First-principles data

- B1 O9 Sm3 W1 in P6₃, hexagonal, for T = 300 K: r²SCAN κ_L 3.0 W/(m·K), k_L (no isotope scattering) 3.1 W/(m·K), lattice thermal conductivity including grain-boundary scattering (100 nm grains) 2.2 W/(m·K), lattice contribution to the thermal diffusivity 1.2 mm²/s, isochoric heat capacity per unit volume 2.42 MJ/(m³ K), heat-capacity-weighted anharmonic phonon linewidth as a percentage of frequency 2.4